1. Mn2N (Pnnm): r2SCAN+SOC density of states within about 0.2 eV of the Fermi level 0.391 states/eV per atom, largest spin moment on one atom 2.649 μB, largest orbital moment on one atom, in size 0.008 μB [experiment: Mn2N (ξ-Fe2N type, Pbcn): ordered moment = 1.4 μB (for Mn, 230 K, neutron diffraction)]